## LiMgSbO4 (space group P4122)
derived from diffusion Monte Carlo on cohesion (with LDA's fixed nodes) and from the RPA on formation and cohesion (on r²SCAN's orbitals) results
RPA underestimation of the cohesive energy: 0.19 eV per atom